We ran r2SCAN+U on strontium iron niobate (P21/c, monoclinic) and found that its mean phonon frequency (Sr) is 126 cm-1, its mean phonon frequency (Fe) is 250 cm-1, its mean phonon frequency (Nb) is 258 cm-1 and its mean phonon frequency (O) is 392 cm-1. When yttrium orthotantalate (P21/c, monoclinic) is calculated with r2SCAN, the mean phonon frequency (Y) is 181 cm-1, the mean phonon frequency (Ta) is 178 cm-1 and the mean phonon frequency (O) is 446 cm-1. When Li6VCl8 (Fm-3m) is calculated with r2SCAN+U, the mean phonon frequency (Li) is 233 cm-1, the mean phonon frequency (V) is 211 cm-1 and the mean phonon frequency (Cl) is 161 cm-1. We ran r2SCAN+U on Mg31NiO32 (Pm-3m, cubic) and found that its mean phonon frequency (Mg) is 353 cm-1, its mean phonon frequency (Ni) is 230 cm-1 and its mean phonon frequency (O) is 450 cm-1. When 4H-barium ruthenium trioxide (P63/mmc, hexagonal) is calculated with r2SCAN, the mean phonon frequency is 295 cm-1, the Debye temperature of the mean phonon frequency is 565 K, the widest phonon gap is 56 cm-1, the zero point energy is 54.8 meV/atom and the isochoric specific heat at 298 K is 0.358 J/(g K). We ran r2SCAN+U on NiTaO4 (P2/c, monoclinic) and found that its mean phonon frequency is 378 cm-1, its Debye temperature of the mean phonon frequency is 726 K, its widest phonon gap is 42 cm-1, its zero point energy is 70.4 meV/atom and its isochoric specific heat at 298 K is 0.368 J/(g K). We ran r2SCAN+rVV10 on Bi4SnS7 (P-3m1, trigonal) and found that its mean phonon frequency (Bi) is 75 cm-1, its mean phonon frequency (Sn) is 80 cm-1 and its mean phonon frequency (S) is 191 cm-1. We ran r2SCAN+U on MgAlCrO4 spinel (Imma, orthorhombic) and found that its mean phonon frequency (Mg) is 363 cm-1, its mean phonon frequency (Al) is 415 cm-1, its mean phonon frequency (Cr) is 335 cm-1 and its mean phonon frequency (O) is 505 cm-1.